Computed values

Crystal	Space group	Functional	Result
Ti3CrIr2	P4/mmm	r2SCAN meta-GGA	occupation n_3d per Ti atom 2.8; occupied Ti 3d band center relative to the Fermi level -2.61 eV; occupation n_3d per Cr atom 5.3; occupied Cr 3d band center relative to the Fermi level -1.53 eV; occupation n_5d per Ir atom 8.0; occupied Ir 5d band center relative to the Fermi level -4.03 eV
Y7S	Cmcm	r2SCAN meta-GGA	occupation n_4d per Y atom 2.1; occupied Y 4d band center relative to the Fermi level -1.11 eV; occupation n_3p per S atom 4.7; occupied S 3p band center relative to the Fermi level -5.26 eV